Calculated properties

Crystal, Symmetry, Theory, Remark, ΔE relative to the F4̄3m configuration [meV per atom]
AuSbSn, P4/nmm, LDA, doubtful: it includes the strain energy of another functional's geometry, 6.612